Computed values

Task: estimate the DFT (r2SCAN) result for Sc2SrS4 (Pnma).
Answer: pressure derivative of the band gap -32.5 meV/GPa, calculated slope of E_g versus the natural logarithm of volume 2.43 eV, calculated volume deformation potential of the minimum direct band gap 2.43 eV and bulk modulus of elasticity 75.0 GPa

Q: What does HSE06+D3(BJ) give for ordered AuBr0.5I0.5 (P-42_1m) (under an applied pressure of 2 GPa)?
A: The lowest zone-centre optic mode frequency (negative when imaginary) is 25.85 1/cm.

Q: What does r²SCAN + SOC give for electron carriers in Ta3BiO9 (P2_1/m)?
A: The maximum power factor divided by relaxation time at 300 K is 8.2 ×10¹⁰ W/(m K² s), the maximum power factor divided by relaxation time at 600 K is 11 ×10¹⁰ W/(m K² s) and the maximum power factor divided by relaxation time at 900 K is 13 ×10¹⁰ W/(m K² s).

Task: estimate the r²SCAN+rVV10 result for CuCs2P (Cmcm).
Answer: E(VB) − E(VB−1) 0.70 eV

Q: What does r²SCAN+rVV10 with HSE06 band edges give for the H_i defect in rock salt PbTe (in the growth regime where the defect forms most readily)?
A: The charge-state +1 formation energy (E_F at the VB maximum) is 1.25 eV and the charge-state -1 formation energy (E_F at the VB maximum) is 2.82 eV.

Q: What does r²SCAN with HSE06 band edges give for Dy on Pb's site in Pb2(SO4)F2 (C2/c) (in the growth that favours it most)?
A: The defect formation energy at mid-gap is 0.85 eV.

Q: What does DFT (r2SCAN) give for Cr2Ti4Ge5 (Ibam)?
A: The PDOS(E_F) of titanium 3d orbitals per eV per atom of Ti is 0.94, the PDOS(E_F) of chromium 3d orbitals per eV per atom of Cr is 0.86, the PDOS(E_F) of germanium 4s orbitals per eV per atom of Ge is 0.023 and the PDOS(E_F) of germanium 4p orbitals per eV per atom of Ge is 0.13.

Task: estimate the DFT (r2SCAN) result for CuIr2Ti (P4/mmm).
Answer: E_f -0.56 eV atom⁻¹

Task: estimate the r²SCAN+rVV10 result for Pb2Ti3O8 (C2/m).
Answer: depth of the electron polaron state below the conduction band minimum 0.97 eV, self-trapping energy E_ST for electrons 0.34 eV and energy gain from electron self-localization on a metal or metalloid atom 0.34 eV

Q: What does DFT (r2SCAN) give for ordered Cs0.5Rb0.5O2 (C2/m)?
A: The calculated VBM–CBM gap is 0.27 eV.

Task: estimate the hybrid DFT (HSE06) result for the Cl_O-V_Zr complex in monoclinic ZrO2 (remark: Cl_O–v_Zr(+1) can rearrange into a lower defect; the host may rearrange around Cl_O–v_Zr(+1); Cl_O–v_Zr can rearrange into a lower defect; the host may rearrange around v_Zr(0); v_Zr can rearrange into a lower defect).
Answer: binding energy ((Cl_O-V_Zr)^+1 formed from Cl_O^+1 + V_Zr^0, positive = bound) 2.00 eV

Task: estimate the DFT (r2SCAN) result for LaCa2SbO6 (Pc).
Answer: bulk modulus divided by modulus of rigidity 2.04, longitudinal wave velocity 6.47 km s⁻¹, transverse acoustic velocity 3.52 km s⁻¹, mean acoustic wave velocity 3.93 km s⁻¹, Debye characteristic temperature 489 K and lower limit of lattice thermal conductivity 1.3 W/(m·K)